Calculated properties

Formula, Space group, Functional, Unit cell volume [Å³], Number of formula units Z
VMgO₂, No. 12, PBE+D3, 225.4, 6